Calculated properties

| Crystal | Space group | Case | Functional | Remark | Result | measured |
|---|---|---|---|---|---|---|
| Cu3Au-type NbIr₃ | - | - | PET-OMat-S (machine-learned potential) | - | polycrystalline longitudinal elastic wave velocity v_l 5.452 km s⁻¹; v_t (polycrystal) 3.228 km s⁻¹; Θ_D (elastic) 430.1 K | - |
| Bi4Al2S9 | P-3c1 | - | HSE06+D3 | - | formation energy -0.60 eV atom⁻¹ | - |
| fergusonite LaNbO4 | C2/c | interstitial La | r²SCAN with HSE06 band edges | - | 300 K emission peak width (FWHM) for capture of a VBM hole by the +2 charge state 0.67 eV | - |
| Ba1 Ge2 Ni1 | R3̄m | - | r²SCAN | - | elastic stiffness C11 134 GPa; elastic stiffness C12 53.0 GPa; elastic stiffness C13 42.9 GPa; elastic stiffness C33 109 GPa; elastic stiffness C44 46.4 GPa; elastic stiffness C14 24.6 GPa | - |
| Mo2 O3 | R3̄c | temperature: 300 | Boltzmann equation in r²SCAN+U | without scattering by spins | average lattice thermal conductivity at 300 K (r2SCAN+U) 30.0 W/(m K); smallest principal value of the lattice thermal conductivity tensor at 300 K from the Boltzmann transport equation with r²SCAN+U 24.43 W/(m K); r2SCAN+U Boltzmann-transport phonon thermal conductivity anisotropy factor (highest/lowest direction) at T = 300 K 1.68 | - |
| Al1 C1 N1 Si1 | P3m1 | under an applied pressure of 8 GPa | HSE | - | theoretical smallest valence-to-conduction band gap at the same k-point 5.749 eV | - |
| zinc-blende InP | F-43m | - | GW (G0W0@r²SCAN) | - | theoretical band gap E_g 1.45 eV | band gap = 1.34 eV (zincblende, 300 K, direct) |
| R3̄c Al₂O₃(011̄2)/P6₃mc AlN(101̄0) | - | - | r²SCAN+rVV10 | - | ideal work of separation 1.60 J/m^2; shortest interatomic distance across the interface 1.85 Å; potential step due to the interface dipole -0.12 eV | - |
| cubic ZrO₂ | Fm3̄m | - | r²SCAN | - | B_0 257 GPa | ZrO2 (cubic, Fm-3m): bulk modulus = 239 GPa (film, nanostructure, nanocrystalline, 5-10 nm grains, stabilizer-free, derived from indentation, nanoindentation) |
| Rh4Pt2In2B | I4/mmm | - | r²SCAN | - | rigidity modulus 78.5 GPa; Young's modulus E 210 GPa; Poisson's ratio ν 0.34; theoretical density 13.1 g cm⁻³; B 218 GPa; universal anisotropy index (5G_V/G_R + K_V/K_R − 6) 0.18 | - |
| Ag4 Mg3 Zn4 | I4/mmm | - | r²SCAN | - | spectral width of the hyperbolic regime 0.00 eV; absorptive part ε_2 of the interband dielectric function averaged from 800 to 2500 nm 27 | - |
| ScCo3Si2 | P6/mmm | - | r²SCAN | - | area-weighted mean surface energy from the Wulff construction 2.35 J/m^2; largest {hkl} Wulff area fraction 36 %; equilibrium crystal shape (ECS) flatness 1; elongation of the equilibrium crystal habit 1.08; sphericity of the Wulff shape 0.96; energy of formation for a particle 5 nanometres in size -0.337 eV atom⁻¹ | - |
| Al1 O1 Ti2 | P6₃/mmc | - | PBEsol+DMFT | - | maximum dynamically screened moment of a d shell in the paramagnetic state 0.171 Bohr magnetons; largest instantaneous d-shell magnetic moment 1.604 Bohr magnetons; quasiparticle mass enhancement 1.253 | - |
| Fr2 Nb2 O7 Sr1 | C2/m | - | r²SCAN | - | m*_DOS (electrons) 1.3 m_e; CB effective density of states at 300 K 3.6e+19 cm^-3; gap to the next-higher conduction band 0.08 eV; valence-band hole effective mass 3.2 m_e; m_h* (DOS) 6.6 m_e; effective density of states at the valence band edge at 300 K 4.2e+20 cm^-3 | - |
| Ca1 La1 N4 | C2 | - | LDA | doubtful: it includes the strain energy of another functional's geometry | formation energy -1.04 eV atom⁻¹ | - |
| Ca1 Ga5 Pd1 Pt1 | Imm2 | - | r²SCAN | - | formation energy -0.60 eV atom⁻¹ | - |